Simulation summary

| Compound | Symmetry | Method | Electron density of states mass [m_e] | Effective density of conduction states at 300 K [per cm³] | Distance to the next conduction band of its spin [eV] | Distance to the conduction bottom of the other spin [eV] | Hole mass [m_e] | Hole density of states mass [m_e] |
|---|---|---|---|---|---|---|---|---|
| sodium mercury uranium chloride (NaHg2UCl6) | Fm-3m | r2SCAN+U | 7.2 | 4.8e+20 | 0.00 | 0.58 | 2.5 | 7.2 |